GLLB-SC run on AuAlTe2 (space group Ibam) finished: calculated difference between the direct and fundamental band gaps (GLLB-SC) = 0.00 eV